SrHfO3 [Pnma], gap: G0W0; r2SCAN with the gap of G0W0@r2SCAN, with independent particles; maximum principal long-wavelength index of refraction 1.92; oscillator energy in the single-oscillator model of refractive index dispersion 11.4 eV